| formula | symmetry | theory | frequency of the highest polar LO mode [cm⁻¹] |
|---|---|---|---|
| ordered ZnSn0.5Si0.5N2 | Pmn21 | DFT-r2SCAN | 893 |
| Sr3GeO | Imma | r²SCAN and r²SCAN+rVV10 | 360 |